DFT results

K3Ac3NpO8 (R-3m) was studied in r2SCAN, where its total spin moment per formula unit equals 3.0 μB.
AlMgSc (Cmmm, no. 65) was studied in r2SCAN, where its magnetic moment equals 0.00 μB/formula unit.
Within PBE, TlCsPo₄ (P4/mmm, no. 123) is found to have a net magnetic moment of 0.00 μB per formula unit.
In₅P₃Te₃ (Pc, no. 7) was studied in r²SCAN+rVV10, where its total spin moment per formula unit equals 0.00 μB.
Within r2SCAN, CaAgTe2 (C2/m) is found to have a magnetic moment per formula unit of 0.00 μB.
Within r2SCAN, Ir₁₇MnMg₃₆ (P4/mmm, no. 123) is found to have a magnetic moment of 0.00 μB/formula unit.
Within r2SCAN, CoMn₃Hf₂ (R3̄m, no. 166) is found to have a magnetic moment of 6.42 μB per formula unit.
Within PBEsol+SOC, FeCaO₄ (I4₁/a, no. 88) is found to have a net moment of 0.00 μB/formula unit.
Hg₃Bi₂OF₁₀ (P1, no. 1) was studied in r²SCAN+rVV10, where its total spin moment equals 0.00 μB/formula unit.
GaInNiO₄ (P4₁22, no. 91) was studied in r²SCAN+U, where its total magnetic moment equals 0.00 μB/formula unit.
Within r²SCAN+rVV10, MnS₂ (R3̄m, no. 166) (remark: other calculations of this phase find no net moment) is found to have a magnetic moment of 3.00 μB per formula unit.
CaAcN3 (Cm) was studied in PBEsol, where its total magnetic moment per formula unit equals 0.00 μ_B.